Computed values

| crystal | functional | barrier height for holes going from B2O3 to BaAgP [eV] | barrier height for electrons going from BaAgP to B2O3 [eV] |
|---|---|---|---|
| P3121 B2O3(01-11) on P63/mmc BaAgP(10-10) | r²SCAN+rVV10 with HSE06 band edges | -6.27 | 1.51 |